Simulation summary

## CdCoCl₄ (C2/m, monoclinic)
r²SCAN+U+rVV10 results
average Cd Bader charge: 1.21 e
average Co Bader charge: 1.27 e
average Cl Bader charge: -0.62 e

## BaTi₈S₁₆ (P3̄m1, trigonal)
r²SCAN+rVV10 results
average Ba Bader charge: 1.58 e
average Ti Bader charge: 1.83 e
average S Bader charge: -1.01 e

## Rh₄BeSi₂ (P4/mmm, tetragonal)
r2SCAN meta-GGA results
average Rh Bader charge: -0.91 e
average Be Bader charge: 1.59 e
average Si Bader charge: 1.04 e

## Tl₂CaMnCl₆ (R3̄, rhombohedral)
r²SCAN+U+rVV10 results
average Tl Bader charge: 0.78 e
average Ca Bader charge: 1.59 e
average Mn Bader charge: 1.48 e
average Cl Bader charge: -0.77 e

## Ti₃Ni (Pm3̄n, cubic)
r2SCAN meta-GGA results
average Ti Bader charge: 0.69 e
average Ni Bader charge: -2.06 e

## Cs₂RbYF₆ (Fm3̄m, cubic)
r2SCAN meta-GGA results
average Cs Bader charge: 0.93 e
average Rb Bader charge: 0.90 e
average Y Bader charge: 2.35 e
average F Bader charge: -0.85 e

## BaZrTeO₆ (P3̄1c, trigonal)
r2SCAN meta-GGA results
average Ba Bader charge: 1.71 e
average Zr Bader charge: 2.67 e
average Te Bader charge: 3.42 e
average O Bader charge: -1.30 e

## TiMnRh₆ (P4/mmm, tetragonal)
r2SCAN meta-GGA results
average Ti Bader charge: 1.57 e
average Mn Bader charge: 0.91 e
average Rh Bader charge: -0.41 e